Calculations on Al3Cu7 [#12] with PET-OMat-S (machine-learned potential) yield a unit cell volume (Z = 2) of 251.3 Å³.

With PET-OMat-S (machine-learned potential), we obtain for O8TiZr3 [#121] a unit cell volume of 271.6 Å³ and a number of atoms in the cell of 24.

With r2SCAN+rVV10, we obtain for C16H11ClN2O4 [P-1] a unit cell volume of 670.5 Å³, a number of atoms in the cell of 68 and a volume per atom of 9.860 Å³.

Calculations on AlLaAgIn [F-43m] with PET-OMAD-S (machine-learned potential) yield a unit cell volume of 363.8 Å³ and a number of atoms in the cell of 16.

Calculations on BCa3N3 [#123] with MS0 yield a unit cell volume (Z = 1) of 103.8 Å³ and a volume per atom of 14.83 Å³.

Calculations on FeCo2Pt [C2/m] with EAM (force field) yield a volume of the conventional unit cell of 92.35 Å³, a number of atoms in the cell of 8 and a volume per atom of 11.54 Å³.

Calculations on AlGa2N2P [#44] with r2SCAN+D4 yield a unit cell volume of 163.2 Å³ and a number of formula units Z of 2.

Calculations on Ca2O4Zr [#55] with HSE06 yield a volume of the conventional unit cell (14 atoms) of 185.2 Å³.

With r²SCAN, we obtain for MoO8TaV2 [#8] a cell volume V (Z = 2) of 303.9 Å³ and a volume per atom of 12.66 Å³.

Calculations on AmBr6LiRb2 [#225] with r2SCAN+rVV10 yield a unit-cell volume (Z = 4) of 1322 Å³ and a volume per atom of 33.06 Å³.

Calculations on KO6Ra2Re [#14] with r²SCAN yield a conventional cell volume (Z = 2) of 335.2 Å³.

Calculations on β′-AgZn with PBEsol yield a unit cell volume of 30.33 Å³ and a number of atoms in the cell of 2.

Calculations on Bi12HfO20 [I23] with MACE-MPA-0 (machine-learned potential) yield a unit cell volume of 1125 Å³, a number of formula units Z of 2 and a volume per atom of 17.05 Å³.

Calculations on NaO4SiV [#63] with PBE+U yield a unit cell volume (Z = 4) of 311.6 Å³.

Calculations on As2CoNi [#51] with LDA yield a conventional cell volume (8 atoms) of 105.9 Å³ and a volume per atom of 13.23 Å³.

Calculations on ClP3Zn2 [#15] with r²SCAN yield a volume of the conventional unit cell of 463.7 Å³ and a number of atoms in the cell of 24.